DFT results

PET-OMat-S (machine-learned potential) run on orthorhombic CsCu2I3 in #63 finished: cell volume = 881.4 Å³, number of formula units Z = 4
SevenNet-0 (machine-learned potential) run on tetragonal SrPbO3 in #140 finished: cell volume (20 atoms) = 307.9 Å³
r2SCAN+rVV10 run on monoclinic RbVPS5 in #12 finished: cell volume V = 1576 Å³, number of formula units Z = 8
r2SCANh run on hexagonal Pd2Ge in P-62m finished: volume of the unit cell = 134.3 Å³, number of formula units Z = 3, volume per atom = 14.92 Å³